{"compound": "KLa2NbO6", "space_group": "C2/m, no. 12", "method": "r2SCAN+D3(BJ)", "V/N [Å3/atom]": 16}
{"compound": "BaNbO2N", "space_group": "Pmc21", "method": "r²SCAN", "remark": "without LO-TO splitting", "highest phonon wavenumber at q = 0 (without LO–TO splitting) [1/cm]": 938}
{"compound": "YMgRu", "space_group": "P-62m, no. 189", "method": "r²SCAN", "computed bandgap [eV]": 0.0}
{"compound": "SmFeSi", "space_group": "P4/nmm, no. 129", "method": "r²SCAN", "unscreened plasma frequency [eV]": 1.83, "root-mean-square Fermi velocity [×10⁵ m/s]": 1.95, "ρ0λ product [×10⁻¹⁶ Ω m²]": 32.8, "smallest principal plasma frequency [eV]": 1.72, "highest plasma frequency ωp in any direction [eV]": 2.04, "resistivity × MFP along the best axis [×10⁻¹⁶ Ω m²]": 28.2}
{"compound": "CaNiIn", "space_group": "Pnma", "method": "r²SCAN", "minimum nickel–indium bond distance d_min [Å]": 2.68, "minimum calcium–nickel bond distance d_min [Å]": 3.01}
{"compound": "ZnInGaTeSe3", "space_group": "P1, no. 1", "system": "conduction electrons", "method": "HSE06 with spin–orbit coupling", "thermoelectric power at 600 K and a carrier density of 1e+18 cm⁻³ [μV/K]": -362, "thermoelectric power at 600 K and a carrier density of 1e+19 cm⁻³ [μV/K]": -180, "thermoelectric power at 600 K and a carrier density of 1e+20 cm⁻³ [μV/K]": -81}
{"compound": "Cs3B6H12Se4Br", "space_group": "P63mc, no. 186", "system": "Br vacancy (VBr)", "method": "r2SCAN with HSE06 band edges", "number of unpaired spins in charge state +1": 0.00, "number of unpaired spins in charge state 0": 1}
{"compound": "Sc3Al3C2O5", "space_group": "P63/mmc, no. 194", "method": "r²SCAN", "per-atom electron population of the occupied Sc(3d) states": 1.3, "occupied Sc 3d band centre relative to the VBM [eV]": -5.28, "per-atom electron population of the occupied Al(3p) states": 1.1, "occupied Al 3p band centre relative to the VBM [eV]": -6.36, "per-atom electron population of the occupied C(2p) states": 3.8, "occupied C 2p band centre relative to the VBM [eV]": -2.62}